{"formula": "C9H13ClN2O2", "sg": "P-1", "xc": "r2SCAN+rVV10", "energy above the convex hull [meV per atom]": 134, "cohesive energy of the solid [eV per atom]": 4.65, "mass density [g cm⁻³]": 1.43}
{"formula": "Au₃CuSc₄", "sg": "#166", "xc": "r2SCAN", "DOS at the Fermi level (SOC included) [per eV per atom]": 0.59}
{"formula": "GaNi₁₈O₃₈", "sg": "#148", "xc": "r2SCAN", "atomic volume [A^3/atom]": 10}
{"formula": "ordered Mg₀.₁₂₅Cd₀.₈₇₅O", "sg": "#156", "xc": "r2SCAN", "α_e": 0.464, "polaron binding energy for electrons [meV]": 27, "polaron mass for electrons [m_0]": 0.14, "Fröhlich coupling constant α for holes": 1.52, "hole polaron binding energy [meV]": 88}
{"formula": "Pt2In2O7", "sg": "Fd-3m", "case": "electrons", "xc": "HSE06 with spin–orbit coupling", "thermoelectric power (TEP) at 600 K with doping of 1e+18 per cubic centimetre [uV/K]": -501, "thermoelectric power (TEP) at 600 K with doping of 1e+19 per cubic centimetre [uV/K]": -308, "thermoelectric power (TEP) at 600 K with doping of 1e+20 per cubic centimetre [uV/K]": -158}
{"formula": "LiSc2BiO6", "sg": "R3", "case": "-0.75% biaxial strain in the (0001) plane", "xc": "HSE06", "out-of-plane strain ε_⊥ for the (0001) orientation [%]": 0.574}
{"formula": "Ca₇Sr₆", "sg": "#166", "xc": "r2SCAN", "atomic volume [A^3/atom]": 51}
{"formula": "C₂K₂Pt", "sg": "#164", "xc": "HSE06 with spin–orbit coupling", "intrinsic electrical conductivity in the a direction divided by the relaxation time at 900 K [×10¹⁸ per Ω m s]": 0.0023, "undoped conductivity σ along lattice vector c divided by scattering time τ at 900 K [×10¹⁸ per Ω m s]": 0.023}
{"formula": "CdMgSTe", "sg": "#6", "xc": "LDA", "calculated E_g^dir [eV]": 0.822}
{"formula": "AgF", "sg": "P63/mmc", "xc": "r2SCAN", "ΔE_f [eV per atom]": -1.1, "experimental value": "AgF (NaCl type, Fm-3m): formation enthalpy -48.5 kcal/mol (298 K)"}
{"formula": "HgInAlTe4", "sg": "I-4", "xc": "PET-MAD-S 1.6 (machine-learned potential)", "remark": "without LO-TO splitting", "ω_max(Γ) [cm⁻¹]": 311}
{"formula": "ErPt3", "sg": "Pm-3m", "xc": "r2SCAN", "ε_2^inter(3 eV)": 20, "ε_2^inter(5 eV)": 12}
{"formula": "CuReO₄ (copper(I) perrhenate)", "sg": "#110", "xc": "r2SCAN", "absolute value of the nuclear quadrupole coupling constant of rhenium [MHz]": 204, "highest NQR transition frequency for Re [MHz]": 60.4}
{"formula": "B₂CeOs₂", "sg": "#70", "xc": "r2SCAN", "stiffness matrix element C44 [GPa]": 36.2, "stiffness matrix element C55 [GPa]": 77.2, "stiffness matrix element C66 [GPa]": 54.9}
{"formula": "Li₂MgSSe₃Si", "sg": "#1", "xc": "N12", "calculated energy band gap [eV]": 3.1}
{"formula": "GaGdMg", "sg": "#189", "xc": "r2SCAN", "volume dependence of the magnetic moment, ∂ln m/∂ln V": 0.04, "hydrostatic bulk modulus [GPa]": 61.7}
{"formula": "Co₂FeGa₃", "sg": "#123", "xc": "r2SCAN", "modulus of rigidity (G) [GPa]": 80.8, "Young's modulus [GPa]": 207, "Poisson's ratio σ": 0.28, "mass density [g cm⁻³]": 8.80, "hydrostatic bulk modulus [GPa]": 154, "universal anisotropy index A^U": 0.42}
{"formula": "Fe6GaGe", "sg": "P-6m2", "xc": "r2SCAN", "atomic volume [A^3/atom]": 12}
{"formula": "Br₄I₂NpTl₂", "sg": "#12", "xc": "r2SCAN+rVV10", "magnetization M [μB per atom]": 0.0}
{"formula": "La₂P₄O₁₃ (lanthanum tetraphosphate)", "sg": "#15", "case": "evaluated at temperature T = 300 K", "xc": "r2SCAN", "median group velocity v_g of the heat carriers [km s⁻¹]": 2.8, "median phonon lifetime (heat-carrying modes) [ps]": 8.5}
{"formula": "MnO₁₂Re₂Sr₄", "sg": "#166", "xc": "r2SCAN+U", "ΔE_f [eV per atom]": -2.6}
{"formula": "B₂NiO₆V", "sg": "#2", "xc": "r2SCAN+U", "Ni root mean square displacement (1D RMSD) at 298 K [angstrom]": 0.064, "V root mean square displacement (1D RMSD) at 298 K [angstrom]": 0.057, "B root mean square displacement (1D RMSD) at 298 K [angstrom]": 0.066, "O root mean square displacement (1D RMSD) at 298 K [angstrom]": 0.070}
{"formula": "YAg2IO6", "sg": "R-3", "xc": "r2SCAN", "energy above the convex hull [meV per atom]": 8, "cohesive energy of the solid [eV per atom]": 4.03, "mass density [g cm⁻³]": 6.74, "energy of formation including the spin-orbit interaction [eV per atom]": -1.202}
{"formula": "Al₂CaO₆Si", "sg": "#5", "xc": "r2SCAN", "energy separation between the two highest valence bands [eV]": 0.41}